Computed values

When ⅔ Br + ⅓ Cl on the Si face of 3C-SiC(111) at −2.5% strain is calculated with VASP (PBE) (remark: counted from the hydrogen-terminated face), the induced surface stress is -10.7 N/m.